CaAg2In (P4/mmm)
functional: PET-OMAD-S (machine-learned potential)
minimum optical phonon frequency ω_min at the Γ point (imaginary modes negative): 48.39 cm⁻¹

La3N2S (P-3m1, No. 164)
functional: GGA-PBEsol
minimum optical phonon frequency ω_min at the Γ point (imaginary modes negative): 81.71 cm⁻¹
phonon contribution to the basal-plane electrical resistivity at 300 K: 24.09 μΩ·cm
phonon-limited electrical resistivity ρ_c at 300 K: 132.7 μΩ·cm
λ_ep: 0.295
conduction-electron mean free path at 300 K: 8.383 nm

bismuth trisulfide (Bi2S3) (R-3c, No. 167)
functional: r²SCAN
minimum optical phonon frequency ω_min at the Γ point (imaginary modes negative): 38.87 cm⁻¹
directionally averaged lattice thermal conductivity κ_L at 300 K: 1.166 W/m-K
κ_ph(300 K) perpendicular to the c axis: 1.103 W/m-K
c-axis lattice thermal conductivity at 300 K: 1.291 W/m-K
directionally averaged lattice thermal conductivity at 300 K without isotope scattering: 1.166 W/m-K
experiment: Bi2S3 (Pnma): thermal conductivity = 2 W/(m K), thermal conductivity = 0.74 W/(m K) (polycrystal, 298 K, approximate, spark plasma sintered, 200-300 nm grains, 96.8% dense); Bi2S3 (orthorhombic, Pnma): thermal conductivity = 0.61 W/(m K) (polycrystal, 298 K, undoped, spark plasma sintered, fine-grained)

Ti4SnGeAs2Te4 (I-42m, No. 121), at 4.5 gigapascals
functional: rVV10
minimum optical phonon frequency ω_min at the Γ point (imaginary modes negative): 66.59 cm⁻¹